compound, symmetry, method, remark, result
Hf2TiZrO8, Immm, PBEsol, -, unit cell volume 286.4 Å³; number of atoms in the cell 24
In5Sb3S3, Pmm2, PET-OMAD-S (machine-learned potential), -, unit cell volume 359.8 Å³; number of atoms in the cell 11; volume per atom 32.71 Å³
AuV4SiC2, P-6m2, r2SCAN, -, cell volume 94.57 Å³; number of formula units Z 1
Bi2ZnBa, I4/mmm, PBEsol, -, unit cell volume (16 atoms) 490.7 Å³
Sb2OS2, Cmc21, rVV10, -, cell volume 443.1 Å³; number of formula units Z 4; volume per atom 22.16 Å³
K2CN2, C2/m, r²SCAN+rVV10, -, unit-cell volume 175.2 Å³; number of atoms in the cell 10
RuCuGa4, Pmmm, MACE-MPA-0 (machine-learned potential), -, unit cell volume (6 atoms) 96.02 Å³
SnNi3CoY, P2/m, PET-OMat-S (machine-learned potential), -, unit cell volume 91.08 Å³; number of formula units Z 1
Zn2Au2Ba3P4, P-3m1, PBEsol, -, cell volume (11 atoms) 260.8 Å³; volume per atom 23.71 Å³
NbSCl, R3m, r2SCAN, -, conventional cell volume (hexagonal axes) 760.3 Å³; number of atoms in the cell 36
CO2, R-3c, PET-OMAD-S+D3(BJ) (machine-learned potential), -, unit cell volume (hexagonal axes) 1067 Å³; number of atoms in the cell 72; volume per atom 14.81 Å³
SnInSb, P3m1, HSE06, -, cell volume 88.53 Å³; number of atoms in the cell 3
NbTi2Hf2N5, I4mm, PBEsol, -, volume of the unit cell 209.3 Å³; number of atoms in the cell 20
Mg8Se5S3, I4/mmm, LDA, -, volume of the conventional unit cell 607.5 Å³; number of atoms in the cell 32
Al3Cu, Pm-3m, EAM (force field), -, cell volume (4 atoms) 62.25 Å³; volume per atom 15.56 Å³
Ga2Ni4YLa, P-6m2, PET-OMat-S (machine-learned potential), -, unit cell volume (8 atoms) 139.0 Å³
cubic PbCsBr3, -, PBEsol, -, unit cell volume 203.0 Å³; number of atoms in the cell 5
Th5Ag2Sb, I4/mcm, r²SCAN+rVV10, -, conventional cell volume (32 atoms) 908.8 Å³
LiZn2GaPb, I-4m2, vdW-DF-C09, -, unit-cell volume (Z = 2) 214.4 Å³
Ni3PtCa2, R-3m, HSE06, -, unit-cell volume (hexagonal axes) 289.7 Å³; number of formula units Z 3
GaCoRuZr, F-43m, r²SCAN-L, -, unit cell volume 234.3 Å³; number of atoms in the cell 16; volume per atom 14.64 Å³
Si, Pm-3m, PBE+D3(BJ), -, cell volume V 15.49 Å³; number of atoms in the cell 1; volume per atom 15.49 Å³
Lu2In3Sn3, Pmm2, WC, -, unit cell volume (8 atoms) 193.2 Å³
TaTiCN, P3m1, PET-OMat-S (machine-learned potential), -, unit cell volume 42.04 Å³; number of atoms in the cell 4; volume per atom 10.51 Å³
calcite (CaCO3), -, PBEsol, -, unit cell volume (hexagonal axes) 364.7 Å³; number of formula units Z 6
Cs3Cu2O3, I4/mmm, r2SCAN, -, cell volume (16 atoms) 405.9 Å³
Hf3S4Se2, P-3m1, PBE+D3(BJ), -, cell volume 201.6 Å³; number of atoms in the cell 9
ZnFe2MnN, P4/mmm, PET-OMat-S (machine-learned potential), -, unit cell volume (Z = 1) 54.29 Å³
MoTa2O6, C2/m, PBEsol, doubtful, volume of the unit cell 205.4 Å³; number of atoms in the cell 18
Ir4Ba3Sb4, I-43m, r²SCAN+rVV10, -, conventional cell volume (22 atoms) 557.0 Å³
KBrCl2, P63/mmc, rSCAN, -, conventional cell volume (8 atoms) 316.7 Å³
Sc2C, P-3m1, PBEsol, -, volume of the conventional unit cell 52.65 Å³; number of atoms in the cell 3; volume per atom 17.55 Å³